Computed values

Q: What does PBEsol give for BaGeF6 in Fm-3m?
A: The volume of the unit cell (Z = 4) is 668.1 Å³ and the volume per atom is 20.88 Å³.

Task: estimate the r2SCAN+rVV10 result for ordered Sn₀.₂₅Ge₀.₇₅Te in R3m.
Answer: unit-cell volume (hexagonal axes) 691.4 Å³ and number of atoms in the cell 24

Task: estimate the MACE-MPA-0 (machine-learned potential) result for InGaS2 in I222.
Answer: unit cell volume 388.5 Å³ and number of formula units Z 4

Task: estimate the r2SCAN result for Ta₅W₂Re₂Sn in R-3m.
Answer: volume of the conventional unit cell (hexagonal axes, 30 atoms) 510.3 Å³

Q: What does PBEsol give for Ta₃Ir₄Al in P4/mmm?
A: The cell volume V (8 atoms) is 120.3 Å³.

Task: estimate the r2SCAN+U result for RhVOF4 in P1.
Answer: unit cell volume 833.0 Å³ and number of atoms in the cell 70

Task: estimate the r2SCAN+rVV10 result for Sr₄(CN₂)N₂ in Pnma.
Answer: unit cell volume (Z = 4) 662.0 Å³

Task: estimate the r2SCAN result for Mg₂AlSbSe₅ in P3m1.
Answer: cell volume V (Z = 1) 219.9 Å³ and volume per atom 24.43 Å³

Q: What does r2SCAN give for MgZr₄C₃ in R-3m?
A: The volume of the conventional unit cell (hexagonal axes, 24 atoms) is 385.0 Å³.

Task: estimate the r2SCAN result for ordered HgS₀.₅Se₀.₅ in R-3m.
Answer: unit-cell volume (hexagonal axes, 12 atoms) 269.6 Å³ and volume per atom 22.46 Å³

Q: What does SG4 give for HfWSi in Pnma?
A: The unit-cell volume (12 atoms) is 194.7 Å³.

Q: What does PBEsol give for WMo2Si6 in C222?
A: The cell volume V (18 atoms) is 238.5 Å³.

Q: What does MACE-MPA-0+D3(BJ) (machine-learned potential) give for HfPt₃S₈ in C2/m?
A: The unit cell volume is 462.9 Å³ and the number of atoms in the cell is 24.

Q: What does r2SCAN+rVV10 give for YAlH6 in R-3m?
A: The cell volume (hexagonal axes) is 200.9 Å³ and the number of formula units Z is 3.

Task: estimate the TM result for CaLaIrPt in Amm2.
Answer: unit-cell volume (Z = 2) 184.6 Å³

Task: estimate the BLYP result for ordered Mg₀.₅Cd₀.₅S in P4/mmm.
Answer: unit-cell volume (4 atoms) 82.06 Å³